Formula, Case, Theory, (+2/0) thermodynamic transition level above the valence band edge [eV], (+2/0) thermodynamic transition level below the conduction band edge [eV], (0/-1) thermodynamic transition level above the valence band edge [eV], (0/-1) thermodynamic transition level below the conduction band edge [eV], (-1/-2) thermodynamic transition level above the valence band edge [eV], (-1/-2) thermodynamic transition level below the conduction band edge [eV]
15R-ZnS, "point defect V_S, Wyckoff position 3a (0, 0, 0.58)", HSE06, 1.58, 1.84, 3.10, 0.32, 3.14, 0.28